GGA-PBEsol predicts that Pb4Sb2S (space group I4/mmm) has an average volume per atom of 32.5 Å3/atom.
HSE06+D3 gives C5N4 (space group R3c) (+3% biaxial strain in the (11-20) plane) an average volume per atom of 15.9 Å3/atom.